According to r²SCAN, La2ScPt3Si4 (lanthanum scandium platinum silicide) in P-4m2 has an interband ε2 (0.5 eV) of 50, an interband ε2 (0.75 eV) of 24, an interband ε2 (1 eV) of 17, an interband ε2 (1.25 eV) of 20, an interband ε2 (1.5 eV) of 19 and an interband ε2 (2 eV) of 15.
According to r²SCAN, RhSi2O(PO4)3 in P321 (at 600 K) has a lattice thermal conductivity (c) of 1.8 W/(m K).
According to r2SCAN+rVV10 shifted to the HSE06 gap, K2HgBr2Cl2 in Pbam has an onset of direct absorption at 1 per μm of 3.81 eV, a theoretical onset above band gap of 0.53 eV, an onset of direct absorption at 10 per μm of 4.06 eV, a direct absorption at 589 nm of 0.00 per μm and an efficiency of an ideal solar cell 0.5 μm thick by direct absorption of 0.6 %.
At the HSE level, Sr2MnSn2O8 (strontium manganese tin oxide) in C2/m shows a sizes of the largest moments within atomic spheres (Mn) of 2.70 μB.
At the r²SCAN level, intermetallic Mg8Au6Al in R-3 shows a unscreened plasma energy of free electrons of 4.84 eV, a least unscreened plasma energy over polarisations of 4.14 eV, a lowest plasmon of 8.82 eV, a plasmonic quality −ε1/ε2 at 633 nm of 0.32, a sunlight absorbed by an opaque piece of 33 % and a daylight through a 10 nm film of 22 %.
At the r2SCAN+rVV10 on a learned potential's paths level, diffusion of interstitial Se in zinc-blende cadmium(II) selenide (path: the easiest) shows a migration barrier of 0.22 eV.
According to r²SCAN, SrTiIrO6 in P312 has an electron mass (in the ab plane) of 5.2 m_e and an electron mass (along c) of 35 m_e.
According to r2SCAN+U, Sr3NiInO6 (strontium nickel indium oxide) in C2/c has a formation energy of -2.41 eV/atom.
According to r2SCAN+rVV10, C13H18N4O2S in P-1 has a field gradient Vzz (S) of 21.5 ×10²¹ V/m², a field gradient's asymmetry (S) of 0.54, a quadrupole coupling size (S) of 36.1 MHz and a highest NQR line (S) of 18.9 MHz.
According to r²SCAN, Hf3Si2 (hafnium silicide) in P4/mbm has a mean phonon frequency (Hf) of 127 cm-1 and a mean phonon frequency (Si) of 325 cm-1.
According to SevenNet-l3i5 (machine-learned potential), ordered Ta0.5Nb1.5Ni in Fmm2 (in the TaW3Ni2 lattice) has a lowest optical phonon at the zone centre (negative if imaginary) of 109.2 cm⁻¹.
At the r²SCAN level, K6AlO3 (potassium aluminum oxide) in P-1 shows a density of 1.46 g/cm³, a cohesive energy of 3.21 eV/atom and a states at Fermi level of 0.23 per eV per atom.
At the r²SCAN level, Y3InGe2 (yttrium indium germanide) in Pnma shows a field gradient Vzz (In) of -8.03 ×10²¹ V/m², a field gradient's asymmetry (In) of 0.29, a quadrupole coupling size (In) of 150 MHz and a highest NQR line (In) of 24.8 MHz.
According to PET-MAD-S 1.6 (machine-learned potential), ordered TaW0.5Mo0.5 in P4mm (remark: without LO-TO splitting) has a highest zone-center phonon of 215 cm-1.
According to r²SCAN, Cu2MnSnTe2S2 in C2 has a bulk over shear modulus of 2.61, a longitudinal sound speed of 4.10 km/s, a transverse sound speed of 2.06 km/s, a mean sound speed of 2.31 km/s, a Debye temperature of 237 K and a minimum lattice thermal conductivity of 0.54 W/(m K).
According to r²SCAN, Ba4Ga(CN2)N3 in P21/c has an energy above hull of 0.0 meV/atom, a cohesive energy of 4.68 eV/atom and a density of 5.36 g/cm³.
At the r²SCAN level, ZrSi2-type hafnium disilicide (ε_biax = +1.5% in the (010) plane) (remark: without LO-TO splitting) shows a highest zone-center phonon of 434 cm-1.
According to r²SCAN, intermetallic ScPd8 in I4/mmm has an interband ε2 (0.5 eV) of 61, an interband ε2 (0.75 eV) of 49, an interband ε2 (1 eV) of 43, an interband ε2 (1.25 eV) of 34, an interband ε2 (1.5 eV) of 26 and an interband ε2 (2 eV) of 17.
According to r²SCAN, K3LiIrO4 (potassium lithium iridium oxide) in C2/c has a bulk modulus of 44 GPa.
At the HSE level, the random-alloy phase of Y0.875Bi0.125VO4 in I41/amd shows a theoretical band gap with spin-orbit coupling of 4.24 eV.
According to r²SCAN, intermetallic ScNiRu2Ga4 in R-3m has an interband ε2 (3 eV) of 10 and an interband ε2 (5 eV) of 7.8.
According to r2SCAN+rVV10, MnN2O2 in P21/m has a bulk modulus of 27 GPa.
According to r2SCAN+rVV10, C10H14Cl2N4O7P2 in C2/c has an energy above hull of 172 meV/atom, a cohesive energy of 4.74 eV/atom and a density of 1.82 g/cm³.
According to r2SCAN shifted to the HSE06 gap, RbNaGeO3 in Pna21 has a refractive index at long wavelengths of 1.65, an electronic permittivity of 2.73, a refractive index at 589 nm of 1.67, a birefringence at long wavelengths of 0.041, a birefringence at 589 nm of 0.042 and a Abbe number of 48.
According to r²SCAN, Zr3Mn4Ge4 (zirconium manganese germanide) in Immm has a resistivity times mean free path along worst axis of 115 ×10⁻¹⁶ Ω m².
According to HSE, intermetallic Sr2AgSn3 in Cm (remark: without LO-TO splitting) has a highest zone-center phonon of 145 cm-1.
According to r²SCAN, BeZnSi2P4 in I-4 has an isochoric specific heat at 298 K of 0.621 J/(g K).
According to r2SCAN shifted to the HSE06 gap, Cs2(NH3)H2 in Cm has a refractive index at 589 nm (at 34° from c) of 1.66, a refractive index at 589 nm (along b) of 1.67 and a refractive index at 589 nm (at 40° from a) of 1.68.
At the r2SCAN+rVV10 with HSE06 band edges level, single-layer SnS on a NiAl (110) electrode (remark: this method failed a lab check: a barrier's change between two contacts, against spectra) shows an electron barrier of 0.932 eV and a hole barrier of 1.21 eV.
At the r²SCAN level, intermetallic HfPdGa5 in P4/mmm shows a bulk modulus of 108 GPa.
According to r²SCAN, BaIr2B2 (barium iridium boride) in I4/mmm has a field gradient Vzz (Ba) of -20.3 ×10²¹ V/m², a field gradient's asymmetry (Ba) of 0.00, a quadrupole coupling size (Ba) of 116 MHz, a highest NQR line (Ba) of 57.8 MHz, a field gradient Vzz (B) of 1.28 ×10²¹ V/m² and a field gradient's asymmetry (B) of 0.00.
According to r2SCAN with HSE06 band edges, Al on Zr's site in SrZr4(PO4)6 in R-3 (site 6c at 0 0 0.15) (remark: further charges may be stable) has a transition level above valence band (0/-1) of 1.74 eV and a transition level below conduction band (0/-1) of 4.67 eV.